Computed values

Crystal & Space group & Functional & Result & experimental value \\
\hline
KNa₅Nb₂O₈ & Pm, #6 & DFT (r2SCAN) & calculated density 2.94 g/cm³; energy relative to competing phases 42 meV per atom; cohesive energy 5.00 eV atom⁻¹ & - \\
CsHgScSe₃ & Cmcm, #63 & r2SCAN+rVV10 & calculated density 5.85 g/cm³; energy relative to competing phases 41 meV per atom; cohesive energy 3.62 eV atom⁻¹ & - \\
MgZrN₂ & R-3m, #166 & DFT (r2SCAN) & calculated density 5.21 g/cm³; energy relative to competing phases 12 meV per atom; cohesive energy 5.84 eV atom⁻¹ & - \\
BaCaPb & Pnma, #62 & DFT (r2SCAN) & calculated density 5.47 g/cm³; energy relative to competing phases -54 meV per atom; cohesive energy 3.10 eV atom⁻¹ & - \\
KMgP & P4/nmm, #129 & DFT (r2SCAN) & calculated density 2.10 g/cm³; energy relative to competing phases -167 meV per atom; cohesive energy 2.79 eV atom⁻¹ & - \\
pyroxene-type BiGaO₃ & - & DFT (r2SCAN) & calculated density 7.80 g/cm³; energy relative to competing phases 16 meV per atom; cohesive energy 4.41 eV atom⁻¹ & - \\
LiCoIn₂ & Fm-3m, #225 & DFT (r2SCAN) & calculated density 7.76 g/cm³; cohesive energy 2.83 eV atom⁻¹ & - \\
TlPbAs & P-3m1, #164 & r2SCAN+rVV10 & calculated density 9.15 g/cm³; energy relative to competing phases 8 meV per atom; cohesive energy 2.90 eV atom⁻¹; DOS(EF) 0.24 per eV per atom & - \\
AgCuZnF₆ & R-3, #148 & DFT (r2SCAN) & calculated density 5.07 g/cm³; energy relative to competing phases 61 meV per atom; cohesive energy 3.36 eV atom⁻¹ & - \\
NaAg₂BiO₄ & P2/c, #13 & DFT (r2SCAN) & calculated density 7.53 g/cm³; energy relative to competing phases 14 meV per atom; cohesive energy 3.40 eV atom⁻¹ & - \\
Na₄Ti₁₁O₂₄ & C2/m, #12 & DFT (r2SCAN) & calculated density 3.54 g/cm³; energy relative to competing phases 3 meV per atom; cohesive energy 6.32 eV atom⁻¹ & - \\
LiLaAs & P6₃/mmc, #194 & DFT (PBE) & calculated density 5.46 g/cm³; energy relative to competing phases -4 meV per atom; cohesive energy 3.98 eV atom⁻¹; DOS(EF) 0.60 per eV per atom & - \\
ZrNi₂ZnSb₂ & P-4m2, #115 & DFT (PBE) & calculated density 7.64 g/cm³; energy relative to competing phases -2 meV per atom; cohesive energy 4.17 eV atom⁻¹; DOS(EF) 0.13 per eV per atom & - \\
CaGa2P2 & P63/mmc & DFT (r2SCAN) & calculated density 3.83 g/cm³; energy relative to competing phases -34 meV per atom; cohesive energy 3.72 eV atom⁻¹ & density = 3.853 g/cm³ (hexagonal, single crystal, 200 K, X-ray density) \\
L12 Pt₃Sn & - & r2SCAN+rVV10 & calculated density 18.14 g/cm³; energy relative to competing phases -99 meV per atom; cohesive energy 5.87 eV atom⁻¹; DOS(EF) 0.30 per eV per atom & - \\
fluorite-type dysprosium dihydride & - & DFT (PBE) & calculated density 7.76 g/cm³; energy relative to competing phases -24 meV per atom; DOS(EF) 0.23 per eV per atom & density = 7.76 g/cm³ (fluorite) \\